DFT results

r2SCAN predicts that HfMo₂Mn₉ intermetallic in No. 8 has a DOS(E_F) (with SOC) of 0.69 per eV per atom.
r2SCAN gives Ca₂IrPt₃Sn₄ intermetallic in No. 115 a DOS(E_F) (with SOC) of 0.37 per eV per atom.
r2SCAN gives Hf3CoC in Cmcm a DOS(E_F) (with SOC) of 0.53 per eV per atom and a cohesive energy with SOC of 6.63 eV atom⁻¹.
r2SCAN gives lead telluride (Pb₈Te) in No. 139 a DOS(E_F) (with SOC) of 0.55 per eV per atom.